Calculated properties

1. Ba2SrMg2Sb4 (C2/m): PET-OMAD-S (machine-learned potential) lowest zone-center optical phonon frequency (negative if imaginary) 60.49 cm⁻¹
2. PtTe2 (Pnnm): optB88-vdW lowest zone-center optical phonon frequency (negative if imaginary) 35.76 cm⁻¹
3. ordered AlAs₀.₅Sb₀.₅ (No. 115), +2.4% biaxial strain parallel to (001), zero out-of-plane strain: r2SCAN meta-GGA lowest zone-center optical phonon frequency (negative if imaginary) 91.41 cm⁻¹
4. La₈AgAuAl₂ (No. 139): DFT (PBEsol) lowest zone-center optical phonon frequency (negative if imaginary) 37.52 cm⁻¹
5. Lu₂Ti₂O₇ (No. 12), -3% [001] uniaxial strain: HSE06 hybrid DFT lowest zone-center optical phonon frequency (negative if imaginary) 103.3 cm⁻¹
6. TiIrCu (No. 63), at the lattice parameters of TiCoCu: r2SCAN meta-GGA lowest zone-center optical phonon frequency (negative if imaginary) 62.55 cm⁻¹
7. SnCl₂ (No. 12), +2.4% biaxial strain parallel to (100), zero out-of-plane strain: r2SCAN+rVV10 lowest zone-center optical phonon frequency (negative if imaginary) -69.59 cm⁻¹
8. PdNiO₂ (No. 166): MACE-MPA-0 (machine-learned potential) lowest zone-center optical phonon frequency (negative if imaginary) 110.1 cm⁻¹
9. YLuV2Se8 (I-4), -0.75% biaxial strain in the (001) plane: r2SCAN meta-GGA lowest zone-center optical phonon frequency (negative if imaginary) 43.18 cm⁻¹
10. ordered PbGe₀.₂₅Sn₀.₇₅ (No. 215): BLYP lowest zone-center optical phonon frequency (negative if imaginary) 22.90 cm⁻¹
11. Ca3MnC4 (C2/m): r2SCAN meta-GGA lowest zone-center optical phonon frequency (negative if imaginary) 61.45 cm⁻¹
12. RhCo₅ (No. 123): HSE06 hybrid DFT lowest zone-center optical phonon frequency (negative if imaginary) 93.08 cm⁻¹
13. CdZn₄Se₄Te (No. 44): DFT (PBEsol) lowest zone-center optical phonon frequency (negative if imaginary) 34.76 cm⁻¹
14. SnS₂ (No. 166), +4.5% [1-100] uniaxial strain: r2SCAN+D3(BJ) lowest zone-center optical phonon frequency (negative if imaginary) 22.89 cm⁻¹
15. TiIr (No. 65): DFT (PBEsol) lowest zone-center optical phonon frequency (negative if imaginary) 101.1 cm⁻¹
16. ordered Sn₀.₇₅Si₀.₂₅ (No. 51): DFT-LDA lowest zone-center optical phonon frequency (negative if imaginary) 40.71 cm⁻¹
17. Ba2FeAgO6 (Fm-3m): r2SCAN meta-GGA (remark: not the ground state) lowest zone-center optical phonon frequency (negative if imaginary) 113.4 cm⁻¹
18. Ta₃NbCo₄Ge₄ (No. 215), -0.5% [110] uniaxial strain: MACE-MPA-0+D3(BJ) (machine-learned potential) lowest zone-center optical phonon frequency (negative if imaginary) 102.0 cm⁻¹
19. Nb₃Ni₂ (No. 139), at the lattice parameters of Nb₃Pd₂: PET-OMat-S (machine-learned potential) lowest zone-center optical phonon frequency (negative if imaginary) 81.77 cm⁻¹
20. InAlB₂P₄ (No. 25), under 5 GPa pressure: DFT (PBEsol) lowest zone-center optical phonon frequency (negative if imaginary) 71.31 cm⁻¹
21. Ta₃Cu (No. 123): PET-OMat-S (machine-learned potential) lowest zone-center optical phonon frequency (negative if imaginary) 96.66 cm⁻¹
22. SO₂Cl₂ (No. 43): vdW-DF-cx lowest zone-center optical phonon frequency (negative if imaginary) -26.02 cm⁻¹
23. SrRuGa₃ (No. 107): DFT (PBEsol) lowest zone-center optical phonon frequency (negative if imaginary) 85.18 cm⁻¹, phonon-limited basal-plane resistivity at 300 K 30.96 uOhm cm, phonon resistivity ρph parallel to c at T = 300 K 52.86 uOhm cm, e-ph coupling constant 0.574, electronic mean free path at T = 300 K 4.772 nm
24. Sc₂HfCu (No. 123), +1% axial strain along [001] at fixed cross-section: HSE06 hybrid DFT lowest zone-center optical phonon frequency (negative if imaginary) 57.75 cm⁻¹